Computed values

tetragonal titanium zirconium germanide (TiZrGe) [P4/nmm, No. 129]; r2SCAN+rVV10; volume of the conventional unit cell: 110.3 Å³; number of formula units Z: 2
tetragonal intermetallic MnAuNi [I4mm, No. 107]; HSE06 (remark: not the ground state); volume of the conventional unit cell: 88.59 Å³; number of atoms in the cell: 6